With optB88-vdW, we obtain for Al4N2AsSb (Pmm2, no. 25) (+2% biaxial strain in the (100) plane, other dimensions held) a density of electronic states g(E) within roughly 0.2 eV on either side of the Fermi level of 0.223 states/eV per atom.
Calculations on MgCoTe3 (C2/m, no. 12) with r2SCAN+rVV10 yield a volume per atom of 25 Å³ per atom.
Calculations on CoRhGa2 (P4/mmm) with DFT (r2SCAN) yield an enthalpy of formation of -0.5 eV atom⁻¹.
Calculations on Co4Ni (I4/m, no. 87) with DFT (r2SCAN) yield a relative change in cell parameter a (%) for a relative volume change of 1% of 0.37 and a Δc/c (%) per 1% ΔV/V of 0.27.
With DFT (r2SCAN), we obtain for the (100) surface of low-temperature Ag7PS6 argyrodite (AgS (out of Ag2S) termination above Ag (out of Ag2S), Ag, Ag, 4 S, Ag, S, Ag, Ag, 2 P, Ag, Ag, S, Ag, 4 S, Ag, Ag, Ag2S and Ag2S, from the bulk band edges) a VBM depth below vacuum of 5.8 eV.
With hybrid DFT (HSE06), we obtain for the ZnSnAs2 (110) [I-42d]/AlInP2 (112) [P-4m2] [zincblende (110)] heterojunction, lattice match 3 (remark: not checked against measurements) a valence band step from AlInP2 to ZnSnAs2 of 0.73 eV and a conduction band step from AlInP2 to ZnSnAs2 of -0.80 eV.
Calculations on the (110) surface of Zr2Zn3 (Fdd2) (7.7 Å film) with v2-sregTM yield a work function Φ of 3.4 eV.
Calculations on Cu4RuAl5 (P4/mmm, no. 123) with AM05 yield an enthalpy of formation of -0.3 eV atom⁻¹.